Computed values

| crystal | symmetry | method | result |
|---|---|---|---|
| Tl2SrPbO6 | R3 | DFT (r2SCAN) | closest Pb–O contact distance 2.19 Å; closest Tl–O contact distance 2.19 Å; closest Sr–O contact distance 2.42 Å |
| orthorhombic Au1 Cu1 Ga1 | Ama2 | DFT (r2SCAN) | closest Cu–Ga contact distance 2.65 Å; closest Au–Ga contact distance 2.67 Å |
| rhombohedral Ag2 Au15 Ba2 | R-3m | DFT (r2SCAN) | dNN(Ag–Ag) 2.74 Å; dNN(Au–Au) 2.79 Å; closest Ba–Au contact distance 3.42 Å |
| monoclinic F8 Pb2 V1 | C2/m | r2SCAN+U | closest V–F contact distance 1.77 Å; closest Pb–F contact distance 2.35 Å |
| orthorhombic In6 La1 Sr5 | Cmmm | DFT (r2SCAN) | closest La–In contact distance 3.42 Å; closest Sr–In contact distance 3.46 Å |
| monoclinic C2 N1 Nb8 | C2/m | DFT (r2SCAN) | closest Nb–N contact distance 2.06 Å; closest Nb–C contact distance 2.12 Å |
| RbCu2OsCl8 | P-1 | r2SCAN+rVV10 | closest Cu–Cl contact distance 2.24 Å; closest Os–Cl contact distance 2.30 Å; closest Rb–Cl contact distance 3.29 Å |
| monoclinic Cs2 Np1 Sc2 Te6 | C2/m | r2SCAN+rVV10 | closest Sc–Te contact distance 2.94 Å; closest Np–Te contact distance 3.04 Å; closest Cs–Te contact distance 3.76 Å |
| ZnGa5Al | P4/mmm | DFT (r2SCAN) | closest Zn–Ga contact distance 2.67 Å; closest Ga–Al contact distance 2.80 Å |
| cubic K2 Np1 O6 Sn1 | Fm-3m | r2SCAN+U | closest Np–O contact distance 2.06 Å; closest Sn–O contact distance 2.07 Å; closest K–O contact distance 2.92 Å |
| mullite-type Bi2Fe2Ga2O9 | - | r2SCAN+U | closest Ga–O contact distance 1.80 Å; closest Fe–O contact distance 1.97 Å; closest Bi–O contact distance 2.14 Å |
| cubic F6 Ni3 O6 Sb4 | I-43m | r2SCAN+U | closest Sb–O contact distance 1.99 Å; closest Ni–O contact distance 2.02 Å; closest Ni–F contact distance 2.03 Å |